DFT results

r2SCAN+D3(BJ) run on FeTaTe3 (space group P21/m), ferromagnetically ordered finished: net magnetization = 0.43 Bohr magnetons per atom
r2SCAN+rVV10 run on C8H12Cl2CuN6 (space group P21/c) finished: net magnetization = 0.03 Bohr magnetons per atom
rev-vdW-DF2 run on hexagonal B2Os finished: net magnetization = 0.00 Bohr magnetons per atom
r2SCAN+U run on BeF5MnNa (space group C2/c) finished: net magnetization = 0.00 Bohr magnetons per atom
GGA-PBEsol run on O4Te3U4 (space group I4/mmm), +1.5% [001] uniaxial strain finished: net magnetization = 0.90 Bohr magnetons per atom
r2SCAN+rVV10 run on IrLa4Te3 (space group P2/c) finished: net magnetization = 0.11 Bohr magnetons per atom
r2SCAN+U run on CrMo2O8Rb (space group P-3) finished: net magnetization = 0.25 Bohr magnetons per atom
r²SCAN run on Gd2O5Ti (space group Pnma) (remark: the magnetic order is undecided) finished: net magnetization = 0.00 Bohr magnetons per atom
r2SCAN+rVV10 run on HfOSe (space group P213) finished: net magnetization = 0.00 Bohr magnetons per atom
HSE06 run on Cu3NiPt4 (space group P4/mmm), -1.5% [100] uniaxial strain finished: net magnetization = 0.20 Bohr magnetons per atom
r2SCAN+U run on FeO8SbSn2 (space group Cmmm) finished: net magnetization = 0.00 Bohr magnetons per atom
r²SCAN run on FePt9V2 (space group P4/mmm) finished: net magnetization = 0.00 Bohr magnetons per atom